Calculated properties

At the DFT (r2SCAN) level, the Ta$_2$Nb$_5$(0001) surface in No. 166 (6.6 Å thick layer) shows a density of states within about 0.2 eV of the Fermi level of 1.082 states/eV per atom. According to hybrid DFT (HSE06), NiSi (nickel monosilicide) in No. 59 (shear strain of +3% between the [010] and [100] directions) has a density of states within about 0.2 eV of the Fermi level of 0.204 states/eV per atom, a mean Fermi velocity of 7.369 10⁵ m/s, an energy relative to the unstrained cell of 4.083 meV/atom and a shear stress of 3.976 GPa. According to BEEF-vdW, CoGe$_2$ (cobalt digermanide) in No. 12 has a density of states within about 0.2 eV of the Fermi level of 0.494 states/eV per atom. At the MVS level, MgLaNi$_2$Al$_2$ in No. 164 shows a density of states within about 0.2 eV of the Fermi level of 0.631 states/eV per atom.